[HSE06+BSE] Ba2 O3 Sr1 (No. 164): refractive index at 589 nm with excitons = 2.098
[DFT (LDA)] Ru2Si (Pnma): magnetic moment = 0.00 μB/atom
[DFT (r2SCAN)] Bi3 Br2 Na1 O4 (No. 38): electron mass (along b) = 0.37 m_e, electron mass (along a) = 0.39 m_e, electron mass (along c) = 3.5 m_e
[DFT (r2SCAN)] As2 Cr1 Nb1 (No. 164), (01-12) slab: surface energy = 1.15 J/m2
[r2SCAN with HSE06 band edges] MgGaF5 (C2221), F vacancy, site 8c at 0.2 0.1 1.0 (remark: further charges may be stable): unpaired electrons (charge +1) = 0.00, unpaired electrons (charge 0) = 1, unpaired electrons (charge -1) = 0.00
[r2SCAN+D4] tolovkite (IrSbS): theoretical band gap = 1.72 eV
[DFT-PBEsol] Ca1 I1 N1 Sr1 (No. 166) (remark: doubtful): hole mass (harmonic mean over directions) = 2.400 m_e
[r2SCAN+U+rVV10] C8H16Mn3N6O16 (P-1): hole mass (at 3° from [110]) = 4.1 m_e, hole mass (at 2° from [1−10]) = 5.6 m_e